Compound  Space group  Functional  Result
EuCu9Si4  No. 140  PBE+U  volume of the conventional unit cell 775.6 Å³; number of atoms in the cell 56
In4AlAsSb4  No. 8  PBEsol  cell volume 638.3 Å³; number of formula units Z 2